Simulation summary

Calculations on monoclinic Ni₂PtCo₃FeMn in P2/m, monoclinic with PBEsol (remark: doubtful: it relaxed to a cell whose proportions differ from the given one's by over 8%; another spin order may be lower) yield a net magnetic moment per f.u. of 11.72 Bohr magnetons.
Calculations on Y3MgN in Pm-3m with r2SCAN yield a total spin moment of 0.00 μB per formula unit.